With r2SCAN, we obtain for Cu<sub>2</sub>Mo<sub>3</sub>Se<sub>4</sub> in No. 2 a reflectivity (450 nm) of 44 %, a reflectivity (550 nm) of 44 %, a reflectivity (633 nm) of 41 % and a reflectivity (650 nm) of 40 %. With r2SCAN, we obtain for Ru<sub>6</sub>ScZr<sub>5</sub> in No. 65 an average Sc Bader charge of 1.54 e, an average Zr Bader charge of 1.55 e and an average Ru Bader charge of -1.55 e. With HSE06, we obtain for C<sub>14</sub>H<sub>15</sub>N<sub>3</sub>O<sub>5</sub>S<sub>2</sub> in No. 1 a calculated minimum direct energy gap of 2.92 eV and a calculated E<sub>gap</sub> with SO coupling of 2.92 eV. With rVV10, we obtain for Kr in No. 225 a calculated lowest direct bandgap of 6.760 eV. When Kr (solid, Fm-3m) is measured, the band gap is 11.61 eV. With r2SCAN, we obtain for Ba4Th3PuN8 in R-3m a cell volume per atom of 19.5 Å³/atom. With HSE06, we obtain for the point defect Nb<sub>i</sub> in columbite MgNb<sub>2</sub>O<sub>6</sub> a (5+/4+) defect level above the top of the valence band of 2.66 eV, a (5+/4+) defect level below the bottom of the conduction band of 2.64 eV, a (3+/2+) defect level above the top of the valence band of 3.26 eV and a (3+/2+) defect level below the bottom of the conduction band of 2.04 eV. Calculations on Pd<sub>3</sub>S<sub>8</sub>V<sub>2</sub> in No. 164 with r2SCAN+rVV10 yield a dE_g/dP of -118 meV/GPa, a calculated change in band gap per unit volumetric strain of 2.43 eV, a calculated logarithmic volume derivative of the minimum direct bandgap of 1.11 eV and a K of 20.5 GPa. With r2SCAN, we obtain for Sc5Mg2Pd2In in P4/mbm an ε<sub>2</sub>^inter(0.5 eV) of 79, an ε<sub>2</sub>^inter(0.75 eV) of 43, an ε<sub>2</sub>^inter(1 eV) of 33, an ε<sub>2</sub>^inter(1.25 eV) of 19, an ε<sub>2</sub>^inter(1.5 eV) of 17 and an ε<sub>2</sub>^inter(2 eV) of 15. Calculations on HgGaAlSiAs4 in I-4 with HSE06 yield a total magnetic moment per atom of 0.00 μB/atom. Calculations on CrCs<sub>2</sub>CuSe<sub>4</sub> in No. 70 with r2SCAN+rVV10 yield a calculated bandgap of 0.00 eV. Calculations on CI3F in Pnma with MACE-MPA-0+D3(BJ) (machine-learned potential) yield a cell volume per atom of 34.0 Å³/atom. With WC, we obtain for FeN<sub>4</sub>Ru in No. 18 (2/2 superlattice) a cell volume per atom of 8.2 Å³/atom.